| compound | symmetry | functional | result |
|---|---|---|---|
| tetragonal AuHfMoTi | P4/nmm | DFT-r2SCAN | unit cell volume (Z = 2) 140.4 Å³; volume per atom 17.55 Å³ |
| cubic antiperovskite Ca<sub>3</sub>GeO | - | DFT-r2SCAN | unit cell volume (5 atoms) 104.1 Å³ |
| rhombohedral CGe<sub>8</sub>Pb | R3m | GFN1-xTB (tight binding) | unit cell volume (hexagonal axes, Z = 3) 701.1 Å³; volume per atom 23.37 Å³ |
| monoclinic C3H5AuFN | P21/m, #11 | SevenNet-l3i5+D3(BJ) (machine-learned potential) | unit cell volume 225.0 Å³; number of formula units Z 2 |
| cubic beryllium telluride (BeTe) | F-43m | DFT-PBEsol | unit cell volume 176.0 Å³; number of atoms in the cell 8 |
| LiCoAsO4 | Pnma | r²SCAN+U | unit cell volume (28 atoms) 305.8 Å³ |
| monoclinic AsBr4Li | C2/m | PBEsol+D3 | unit cell volume (12 atoms) 300.7 Å³ |
| tetragonal In<sub>9</sub>Mg | P4/mmm | r²SCAN+rVV10 | unit cell volume 250.7 Å³; number of formula units Z 1 |